{"compound": "SrIrGa3", "space_group": "I4mm", "method": "r2SCAN", "N(EF) including spin-orbit coupling [per eV per atom]": 0.47}
{"compound": "intermetallic Co3Pt2Ga8", "space_group": "Cmmm", "method": "r2SCAN", "N(EF) including spin-orbit coupling [per eV per atom]": 0.30}
{"compound": "Ag2PtO4", "space_group": "C2/m", "method": "r2SCAN", "N(EF) including spin-orbit coupling [per eV per atom]": 0.25}
{"compound": "intermetallic Ta2NbIn", "space_group": "P4/mmm", "method": "r2SCAN", "N(EF) including spin-orbit coupling [per eV per atom]": 0.49}